Calculated properties

We ran DFT (r2SCAN) on Sr$_2$PtAu$_3$Zn$_4$ intermetallic (P$\bar{4}$m2, #115) and found that its resistivity times mean free path along worst axis is 29.9 ×10⁻¹⁶ Ω m².
We ran DFT (r2SCAN) on Ca$_2$Pd$_5$Pt$_5$ intermetallic (Pmmm, #47) and found that its permittivity at 633 nm (ε1) is -12 and its permittivity at 633 nm (ε2) is 21.